First-principles data

Calculations on Ga2O3 (R-3) with r2SCAN yield a mean Bader basin volume (Ga) of 7.3 Å³ and a mean Bader basin volume (O) of 12.0 Å³.
Calculations on InGaNSb (Pm) with HISS (remark: doubtful) yield a density of states within about 0.2 eV of the Fermi level of 0.219 states/eV per atom.
Calculations on Ta2MoOs (Fm-3m) with r2SCAN yield a net moment of 0.00 μB/atom.
Calculations on Cs2MgZnCl6 (R-3m) with r2SCAN+rVV10 yield an energy above hull of 15 meV/atom, a cohesive energy of 3.39 eV/atom and a density of 3.63 g/cm³.
With r2SCAN, we obtain for Sc3TiNi4 (P4/mmm) a permittivity at 633 nm (ε1) of 0.31 and a permittivity at 633 nm (ε2) of 8.6.
With r2SCAN, we obtain for Rh5ZnAl4 (P4/mmm) a states at the Fermi level of 0.16 per eV per atom.
Calculations on Y2Ir4ZnSn3 (P-4m2) with r2SCAN yield a colour CIELAB (L*) of 77, a colour CIELAB (a*) of -1, a colour CIELAB (b*) of 3 and a colour CIELAB (C*) of 3.
With r2SCAN+U shifted to the HSE06 gap, we obtain for MgTi11O20 (Pm) a refractive index at long wavelengths of 2.40, an electronic permittivity of 5.74, a refractive index at 589 nm of 1.98, a birefringence at long wavelengths of 0.154, a birefringence at 589 nm of 0.405 and an onset of direct absorption at 1 per μm of 1.39 eV.
Calculations on Be3Zn2SeTe4 (R3m) (-0.75% uniaxial strain along [11-20]) with PBEsol yield a lattice constant c of 49.48 Å, a density of 5.364 g/cm³, a mean distance to the nearest neighbour of 2.402 Å, a shortest distance from Zn to its first shell of neighbours of 2.458 Å, a longest distance from Zn to its first shell of neighbours of 2.621 Å and a mean transverse strain of 0.181 %.
With r2SCAN, we obtain for AlTaO4 (Cmmm) a mean electronic relative permittivity of 4.274 and a long-wavelength refractive index (mean over directions) of 2.067.
With r2SCAN+rVV10, we obtain for KPu3Br8 (Pm-3m) a magnetisation of 0.52 T and a spin polarisation at Fermi level of 100 %.
Calculations on Ba3Rh2RuO9 (R3m) with r2SCAN yield a mean spins with what they induce (Ru) of 2 μB.
With r2SCAN+rVV10, we obtain for In2SeS (R3m) an energy of formation of -0.58 eV/atom.
Calculations on Mn2Fe3Pt2Ni3 (P4mm) with HSEsol (remark: not the ground state) yield a net moment of 2.15 μB/atom.
Calculations on Sc6PdAu5 (Cmmm) with r2SCAN yield a states at Fermi level with spin-orbit coupling of 0.66 per eV per atom.
With PBEsol, we obtain for TaFeCo2As2 (Pmc21) a volume of 12.9 Å³/atom.
Calculations on oxygen-site chlorine (Cl_O) in Ag2O3 (Fdd2) (site 8a at 0 0 0.09, in equilibrium with the phases into which the crystal would decompose) with r2SCAN with HSE06 band edges (remark: further charges may be stable) yield a formation energy with Fermi level at valence band top (charge 0) of 1.85 eV.
With r2SCAN, we obtain for V2PdC (R-3m) an elastic constant (C11) of 400 GPa, an elastic constant (C12) of 132 GPa, an elastic constant (C13) of 125 GPa, an elastic constant (C33) of 410 GPa, an elastic constant (C44) of 74.6 GPa and an elastic constant (C14) of 32.3 GPa.
With r2SCAN+rVV10 with HSE06 band edges, we obtain for Pm-3m LaMg (100) on a P6_3/mmc BN (0001) substrate (remark: this method failed a lab check: a barrier's change between two metals on one substrate) an electron barrier of 1.16 eV and a hole barrier of 4.36 eV.
With r2SCAN+rVV10, we obtain for Hg2SBrCl (C2/m) a theoretical band gap of 1.86 eV.
With r2SCAN, we obtain for Sc2IrAl (P4/mmm) a quadrupole coupling size (Al) of 1.93 MHz and a highest NQR line (Al) of 0.578 MHz.
With r2SCAN+rVV10, we obtain for Mg2SnCl6 (P-31m) a volume of 24.2 Å³/atom.
Calculations on BaBiAs (P2_1/m) with r2SCAN+rVV10 yield a reflectance (450 nm) of 38 %, a reflectance (550 nm) of 53 %, a reflectance (633 nm) of 57 % and a reflectance (650 nm) of 58 %.
With r2SCAN, we obtain for HfRh4Al3 (R-3m) an interband ε2 (0.5 eV) of 35, an interband ε2 (0.75 eV) of 24, an interband ε2 (1 eV) of 18, an interband ε2 (1.25 eV) of 17, an interband ε2 (1.5 eV) of 16 and an interband ε2 (2 eV) of 16.